Simulation summary

formula & symmetry & measured & theory & remark & result \\
\hline
orthorhombic La5In2Te2 & Cmce, orthorhombic & - & r2SCAN+rVV10 & - & average Bader charge of La 1.25 e; average Bader charge of In -1.65 e; average Bader charge of Te -1.47 e \\
orthorhombic Ba8Sn4S15 & Pca21, orthorhombic & band gap 2.31 eV (orthorhombic) & BLYP & it relaxed far from the starting structure & calculated energy gap 1.97 eV \\